Computed values

Mo1 W4 in No. 166 by PBEsol => cell volume V (hexagonal axes) 234.9 Å³, number of formula units Z 3, volume per atom 15.66 Å³
Cd2 Hg2 Te5 Zn1 in No. 8 by vdW-DF2 => cell volume V 770.2 Å³, number of formula units Z 2
Ag1 Al1 Se4 Si1 in No. 82 by PET-OMAD-S (machine-learned potential) => cell volume V (14 atoms) 332.0 Å³, volume per atom 23.72 Å³
Cs1 F3 Sn1 in No. 161 by r2SCAN+rVV10 => cell volume V (hexagonal axes) 661.8 Å³, number of formula units Z 6